PbCdSnS₃ (P3m1) by r2SCAN → cell volume V 142.8 Å³, number of formula units Z 1
Ti₅AlSn₂ (I4/mcm) by PET-OMat-S (machine-learned potential) → cell volume V 580.4 Å³, number of formula units Z 4
Co₃CuAg₄ (P4/mmm) by PBEsol → cell volume V (Z = 1) 110.1 Å³, volume per atom 13.76 Å³
Nb3NiO8 (Cm) by r2SCAN → cell volume V 313.9 Å³, number of atoms in the cell 24
CoPt2Ni3Si6 (P4mm) by vdW-DF2 → cell volume V (12 atoms) 168.1 Å³
Y₃CuAs₂O₂ (P2₁/m) by r²SCAN+rVV10 → cell volume V 1433 Å³, number of atoms in the cell 80
TaNi6In (P-6m2) by PET-OMat-S (machine-learned potential) → cell volume V 100.6 Å³, number of formula units Z 1, volume per atom 12.57 Å³
Hf₂ZnAl (Pmmm) by r2SCAN → cell volume V (4 atoms) 72.66 Å³
KAgO (I4/mmm) by r2SCAN → cell volume V 526.8 Å³, number of atoms in the cell 24
Al₅GaAs₄Sb₂ (Cm) by r2SCAN → cell volume V (24 atoms) 596.9 Å³, volume per atom 24.87 Å³
LaAs₂P₃ (P2₁/m) by r²SCAN+rVV10 → cell volume V (12 atoms) 262.8 Å³
Sr2CaRuS6 (I4/m) by PBEsol → cell volume V 431.2 Å³, number of atoms in the cell 20